First-principles data

| Formula | Symmetry | Theory | Result |
|---|---|---|---|
| K2MnO4 | Pnma, no. 62 | r2SCAN+U | K a-axis RMS displacement at 298 K 0.128 Å; rms displacement of K along the b axis at 298 K 0.153 Å; rms displacement of K along c at 298 K 0.153 Å; Mn a-axis RMS displacement at 298 K 0.104 Å; rms displacement of Mn along the b axis at 298 K 0.116 Å; rms displacement of Mn along c at 298 K 0.111 Å |
| Ba2CaBi2 | Cmc21 | r2SCAN+rVV10 | Bi a-axis RMS displacement at 298 K 0.111 Å; rms displacement of Bi along the b axis at 298 K 0.127 Å; rms displacement of Bi along c at 298 K 0.147 Å |